Calculated properties

| Compound | Symmetry | Method | Result |
|---|---|---|---|
| zircon-type lanthanum vanadate | - | LDA | cell volume (24 atoms) 349.2 Å³ |
| RbMo2Br4Cl3 | C2 | r²SCAN+U | conventional cell volume 602.2 Å³; number of formula units Z 2 |